Calculated properties

At the DFT (LDA) level, rhombohedral Ni₂FeTe₃ (space group No. 167) (remark: another spin order may be lower) shows a total spin moment per formula unit of 1.86 μB.